[r2SCAN] V6CrRh (Cmmm): magnetic moment = 0.00 μB per formula unit
[r2SCAN] Y3Pd2Si3 (Cmcm, no. 63): total magnetization per formula unit = 0.00 Bohr magnetons
[r2SCAN] PdBe3B (P213): total spin moment per formula unit = 0.00 μB
[r2SCAN+D4] HfAsI (Pmmn, no. 59): net moment per formula unit = 0.00 μB
[PW91] MnTe (P63/mmc, no. 194): magnetic moment = 0.00 μB/formula unit
[PBE] Mn2PAs (Pmc21) (remark: another spin order may be lower): total spin moment = 3.10 μB/formula unit
[r2SCAN] Cs4BaU3O12 (I-4m2, no. 119): total magnetic moment per formula unit = 0.00 μB
[LDA+U] BiCrF6 (R-3, no. 148): total magnetic moment = 3.00 μB per formula unit
[MS-B86bl] CrTi2HfC4 (Cm, no. 8) (remark: another spin order may be lower): total spin moment = 1.65 μB/formula unit
[r2SCAN+rVV10] Cs2PtBi2 (Cmcm, no. 63) (remark: the magnetic order is undecided): net moment = 0.00 μB/formula unit
[r2SCAN+U] FeSnSbO6 (P42nm, no. 102): total magnetic moment = 0.00 μB per formula unit
[MS2] CoPdGe (P4/nmm, no. 129) (remark: other calculations of this phase find no net moment): magnetic moment = 0.85 μB per formula unit